1. Ta5Cr3 (space group P4/mmm): DFT-r2SCAN cell volume (Z = 1) 124.1 Å³, volume per atom 15.51 Å³
2. Ni2ZnCa2 (space group Immm): DFT (LDA) cell volume (10 atoms) 176.1 Å³